CoAl3 in C2/m | r2SCAN meta-GGA | calculated band gap 0.00 eV
Tl3La2CeSe6 in C2/m | r2SCAN+rVV10 | net moment 0.08 μB/atom